K3Ca2SnCl9 [P-3m1, No. 164] | r²SCAN+rVV10 | Ca-site Vzz: 0.30 ×10²¹ V/m² | Ca-site field-gradient asymmetry parameter: 0.00 | magnitude of e²qQ/h at the Ca site: 0.299 MHz | highest pure quadrupole resonance frequency of calcium: 0.064 MHz | Sn-site Vzz: -2.64 ×10²¹ V/m² | Sn-site field-gradient asymmetry parameter: 0.00
Y2RhIrB2N2 [P-4m2, No. 115] | DFT (r2SCAN) | N-site Vzz: -1.11 ×10²¹ V/m² | N-site field-gradient asymmetry parameter: 0.28 | magnitude of e²qQ/h at the N site: 0.550 MHz | highest pure quadrupole resonance frequency of nitrogen: 0.451 MHz
KTl2TaCl8 [P-1, No. 2] | r²SCAN+rVV10 | K-site Vzz: -3.04 ×10²¹ V/m² | K-site field-gradient asymmetry parameter: 0.54 | magnitude of e²qQ/h at the K site: 4.43 MHz | highest pure quadrupole resonance frequency of potassium: 2.32 MHz | Tl-site Vzz: 23.0 ×10²¹ V/m² | Tl-site field-gradient asymmetry parameter: 0.81
TiSnF6 [C2/m] | DFT (r2SCAN) | Ti-site Vzz: -0.21 ×10²¹ V/m² | Ti-site field-gradient asymmetry parameter: 0.05 | magnitude of e²qQ/h at the Ti site: 1.26 MHz | highest pure quadrupole resonance frequency of titanium: 0.271 MHz | Sn-site Vzz: 0.95 ×10²¹ V/m² | Sn-site field-gradient asymmetry parameter: 0.36
Zr3NbO [Pm-3m, No. 221] | DFT (r2SCAN) | Zr-site Vzz: 1.64 ×10²¹ V/m² | Zr-site field-gradient asymmetry parameter: 0.00 | magnitude of e²qQ/h at the Zr site: 6.97 MHz | highest pure quadrupole resonance frequency of zirconium: 2.09 MHz | Nb-site Vzz: 0.00 ×10²¹ V/m² | O-site Vzz: 0.00 ×10²¹ V/m²
FeSe4O10 [Pnc2, No. 30] | r²SCAN+U | Fe-site Vzz: -3.19 ×10²¹ V/m² | Fe-site field-gradient asymmetry parameter: 0.49
Ca3Rh2 [R-3, No. 148] | DFT (r2SCAN) | Rh-site Vzz: -1.83 ×10²¹ V/m² | Rh-site field-gradient asymmetry parameter: 0.95
MnCo2Zn2 [R-3m, No. 166] | DFT (r2SCAN) | Mn-site Vzz: 3.73 ×10²¹ V/m² | Mn-site field-gradient asymmetry parameter: 0.00 | magnitude of e²qQ/h at the Mn site: 29.8 MHz | highest pure quadrupole resonance frequency of manganese: 8.94 MHz | Co-site Vzz: 2.32 ×10²¹ V/m² | Co-site field-gradient asymmetry parameter: 0.00
In2CrF6 [P-1, No. 2] | r²SCAN+U | In-site Vzz: -22.9 ×10²¹ V/m² | In-site field-gradient asymmetry parameter: 0.31 | magnitude of e²qQ/h at the In site: 428 MHz | highest pure quadrupole resonance frequency of indium: 70.8 MHz | Cr-site Vzz: -3.69 ×10²¹ V/m² | Cr-site field-gradient asymmetry parameter: 0.57
NaHIBr [Cm] | r²SCAN+rVV10 | Br-site Vzz: 30.0 ×10²¹ V/m² | Br-site field-gradient asymmetry parameter: 0.08 | magnitude of e²qQ/h at the Br site: 224 MHz | highest pure quadrupole resonance frequency of bromine: 112 MHz
SrNi12B6 [R-3m, No. 166] | DFT (r2SCAN) | Sr-site Vzz: 0.01 ×10²¹ V/m² | B-site Vzz: 0.62 ×10²¹ V/m² | B-site field-gradient asymmetry parameter: 0.24 | magnitude of e²qQ/h at the B site: 0.608 MHz | highest pure quadrupole resonance frequency of boron: 0.307 MHz
TiS [Pnma, No. 62] | DFT (r2SCAN) | Ti-site Vzz: -1.23 ×10²¹ V/m² | Ti-site field-gradient asymmetry parameter: 0.36 | magnitude of e²qQ/h at the Ti site: 7.34 MHz | highest pure quadrupole resonance frequency of titanium: 1.55 MHz | S-site Vzz: 1.51 ×10²¹ V/m² | S-site field-gradient asymmetry parameter: 0.07
Y8CAs3Se4 [R-3m] | DFT (r2SCAN) | C-site Vzz: 0.24 ×10²¹ V/m² | C-site field-gradient asymmetry parameter: 0.00 | As-site Vzz: -1.22 ×10²¹ V/m² | As-site field-gradient asymmetry parameter: 0.51 | magnitude of e²qQ/h at the As site: 9.19 MHz | highest pure quadrupole resonance frequency of arsenic: 4.79 MHz
Ba4OSe2S [Imma] | r²SCAN+rVV10 | O-site Vzz: -1.26 ×10²¹ V/m² | O-site field-gradient asymmetry parameter: 0.79 | magnitude of e²qQ/h at the O site: 0.777 MHz | highest pure quadrupole resonance frequency of oxygen: 0.213 MHz | S-site Vzz: -0.96 ×10²¹ V/m² | S-site field-gradient asymmetry parameter: 0.84
goethite (FeO(OH)) | r²SCAN+U | Fe-site Vzz: 2.31 ×10²¹ V/m² | Fe-site field-gradient asymmetry parameter: 0.18 | H-site Vzz: 3.34 ×10²¹ V/m² | H-site field-gradient asymmetry parameter: 0.02 | magnitude of e²qQ/h at the H site: 0.231 MHz | highest pure quadrupole resonance frequency of hydrogen: 0.174 MHz
LaY4P5 [Immm, No. 71] | DFT (r2SCAN) | La-site Vzz: -4.58 ×10²¹ V/m² | La-site field-gradient asymmetry parameter: 0.23 | magnitude of e²qQ/h at the La site: 22.8 MHz | highest pure quadrupole resonance frequency of lanthanum: 4.86 MHz
ordered Sr2Cd0.5Zn0.5 [P4/mmm, No. 123] | DFT (r2SCAN) | Cd-site Vzz: -0.50 ×10²¹ V/m² | Cd-site field-gradient asymmetry parameter: 0.00 | Zn-site Vzz: 0.35 ×10²¹ V/m² | Zn-site field-gradient asymmetry parameter: 0.00 | magnitude of e²qQ/h at the Zn site: 1.04 MHz | highest pure quadrupole resonance frequency of zinc: 0.312 MHz
Cr3MnPd12 [P4/mmm] | DFT (r2SCAN) | Mn-site Vzz: 0.14 ×10²¹ V/m² | Mn-site field-gradient asymmetry parameter: 0.00 | magnitude of e²qQ/h at the Mn site: 1.09 MHz | highest pure quadrupole resonance frequency of manganese: 0.327 MHz
PdCu3 [I4/mmm] | DFT (r2SCAN) | Pd-site Vzz: 0.54 ×10²¹ V/m² | Pd-site field-gradient asymmetry parameter: 0.00 | magnitude of e²qQ/h at the Pd site: 8.62 MHz | highest pure quadrupole resonance frequency of palladium: 2.59 MHz
C8H8BrClO [P21/c, No. 14] | r²SCAN+rVV10 | O-site Vzz: 17.1 ×10²¹ V/m² | O-site field-gradient asymmetry parameter: 0.79 | magnitude of e²qQ/h at the O site: 10.6 MHz | highest pure quadrupole resonance frequency of oxygen: 2.90 MHz | Br-site Vzz: 70.6 ×10²¹ V/m² | Br-site field-gradient asymmetry parameter: 0.05
YPd2Ga3 [P6/mmm, No. 191] | DFT (r2SCAN) | Ga-site Vzz: -7.20 ×10²¹ V/m² | Ga-site field-gradient asymmetry parameter: 0.10 | magnitude of e²qQ/h at the Ga site: 29.8 MHz | highest pure quadrupole resonance frequency of gallium: 14.9 MHz
ScCoSn [Cmcm, No. 63] | DFT (r2SCAN) | Sc-site Vzz: 1.21 ×10²¹ V/m² | Sc-site field-gradient asymmetry parameter: 0.06 | magnitude of e²qQ/h at the Sc site: 6.44 MHz | highest pure quadrupole resonance frequency of scandium: 1.38 MHz | Co-site Vzz: -1.15 ×10²¹ V/m² | Co-site field-gradient asymmetry parameter: 0.36
SrBiMnFeO6 [R3, No. 146] | r²SCAN+U | Fe-site Vzz: 1.69 ×10²¹ V/m² | Fe-site field-gradient asymmetry parameter: 0.00
Ti2Ni3Pt4 [C2/m, No. 12] | DFT (r2SCAN) | Ti-site Vzz: -1.94 ×10²¹ V/m² | Ti-site field-gradient asymmetry parameter: 0.80 | magnitude of e²qQ/h at the Ti site: 11.6 MHz | highest pure quadrupole resonance frequency of titanium: 2.31 MHz
La6TcCl10 [P1, No. 1] | r²SCAN+rVV10 | Tc-site Vzz: -30.4 ×10²¹ V/m² | Tc-site field-gradient asymmetry parameter: 0.56 | magnitude of e²qQ/h at the Tc site: 94.8 MHz | highest pure quadrupole resonance frequency of technetium: 15.4 MHz
HgBiSb [I4mm, No. 107] | r²SCAN+rVV10 | Bi-site Vzz: 5.60 ×10²¹ V/m² | Bi-site field-gradient asymmetry parameter: 0.00 | magnitude of e²qQ/h at the Bi site: 57.1 MHz | highest pure quadrupole resonance frequency of bismuth: 9.52 MHz | Sb-site Vzz: -8.10 ×10²¹ V/m² | Sb-site field-gradient asymmetry parameter: 0.00
Mn4P6ON12 [I-43m] | DFT (r2SCAN) | O-site Vzz: 0.00 ×10²¹ V/m² | N-site Vzz: 5.15 ×10²¹ V/m² | N-site field-gradient asymmetry parameter: 0.92 | magnitude of e²qQ/h at the N site: 2.55 MHz | highest pure quadrupole resonance frequency of nitrogen: 2.50 MHz
W3CrP8 [Cm, No. 8] | DFT (r2SCAN) | Cr-site Vzz: -1.70 ×10²¹ V/m² | Cr-site field-gradient asymmetry parameter: 0.85 | magnitude of e²qQ/h at the Cr site: 6.17 MHz | highest pure quadrupole resonance frequency of chromium: 3.44 MHz
Ta2NiS6 [C2/m, No. 12] | r²SCAN+rVV10 | Ni-site Vzz: -8.23 ×10²¹ V/m² | Ni-site field-gradient asymmetry parameter: 0.16 | magnitude of e²qQ/h at the Ni site: 32.2 MHz | highest pure quadrupole resonance frequency of nickel: 16.2 MHz | Ta-site Vzz: -14.2 ×10²¹ V/m² | Ta-site field-gradient asymmetry parameter: 0.55
Ca3NiZn2 [Pnma, No. 62] | DFT (r2SCAN) | Ni-site Vzz: 1.48 ×10²¹ V/m² | Ni-site field-gradient asymmetry parameter: 0.06 | magnitude of e²qQ/h at the Ni site: 5.82 MHz | highest pure quadrupole resonance frequency of nickel: 2.91 MHz
La2Ga2Sn [Cmcm, No. 63] | DFT (r2SCAN) | Sn-site Vzz: -10.9 ×10²¹ V/m² | Sn-site field-gradient asymmetry parameter: 0.50
C11H13ClN2O2 [P21, No. 4] | r²SCAN+rVV10 | Cl-site Vzz: 3.13 ×10²¹ V/m² | Cl-site field-gradient asymmetry parameter: 0.93 | magnitude of e²qQ/h at the Cl site: 6.17 MHz | highest pure quadrupole resonance frequency of chlorine: 3.51 MHz